Computed values

Task: estimate the DFT-r2SCAN result for BiNiSe (space group P2$_1$3).
Answer: total spin moment per formula unit 0.00 μB

Q: What does r²SCAN+U give for Fe2F5 (space group C2/c)?
A: The total spin moment per formula unit is 0.00 μB.

Q: What does DFT-r2SCAN give for RhIrSb$_6$ (space group C2/m)?
A: The total spin moment per formula unit is 0.00 μB.

Task: estimate the r²SCAN+rVV10 result for RbHgBr$_3$ (space group C2/c).
Answer: total spin moment per formula unit 0.00 μB

Q: What does DFT-r2SCAN give for MgPt$_3$Ga$_2$ (space group P6$_3$/mmc)?
A: The total spin moment per formula unit is 0.00 μB.

Task: estimate the DFT-r2SCAN result for FeGa2Sn (space group P-1).
Answer: total spin moment per formula unit 0.00 μB

Task: estimate the DFT-PBEsol result for Ca2CoTaO6 (space group P21/m).
Answer: total spin moment per formula unit 0.00 μB

Task: estimate the DFT-r2SCAN result for Y$_2$Cu$_3$Ga$_5$ (space group Ibam).
Answer: total spin moment per formula unit 0.00 μB